InRuO4 [P2/c], at 600 K by DFT-r2SCAN -> lattice thermal conductivity within one 100 nm grain (a) 4.5 W/(m K), lattice thermal conductivity within one 100 nm grain (b) 3.9 W/(m K), lattice thermal conductivity within one 100 nm grain (c) 5.6 W/(m K)
InGeF$_5$ [C2/m, monoclinic] by r²SCAN+rVV10 -> field gradient Vzz (In) -2.20 ×10²¹ V/m², field gradient's asymmetry (In) 0.04, quadrupole coupling size (In) 41.0 MHz, highest NQR line (In) 6.83 MHz, field gradient Vzz (Ge) -9.91 ×10²¹ V/m², field gradient's asymmetry (Ge) 0.51
MgNiP$_2$O$_7$ [C2, monoclinic] by r²SCAN+U -> net moment 0.00 μB per atom
Y$_3$CuO$_5$ [P2$_1$/m, monoclinic] by DFT-r2SCAN -> theoretical band gap 2.76 eV
Mg$_2$GeBi [R3m, rhombohedral] by r²SCAN+rVV10 -> unscreened plasma energy of free electrons 4.44 eV, least unscreened plasma energy over polarisations 4.05 eV, lowest plasmon 14.00 eV, sunlight absorbed by an opaque piece 52 %, width of hyperbolic range 0.04 eV
FeRuRh2 [P4/mmm] by DFT-r2SCAN -> absorption of a small sphere in water (400 to 700 nm) 6.5 μm²/μm³, absorption of a small sphere in water (700 to 1350 nm) 1.8 μm²/μm³
Zn$_2$AlNO$_2$ [Cmc2$_1$, orthorhombic], Ga on the Al site, 1 in 6 by DFT-HSE06 (remark: doubtful: it includes the strain energy of another functional's geometry) -> substitution energy 2.35 eV
Zr$_2$ON$_2$ [P1, triclinic] by DFT-r2SCAN -> electron density of states mass 0.67 m_e, effective density of conduction states at 300 K 1.4e+19 per cm³, distance to the next conduction band 0.66 eV, hole mass 1.7 m_e, hole density of states mass 2.5 m_e, effective density of valence states at 300 K 9.7e+19 per cm³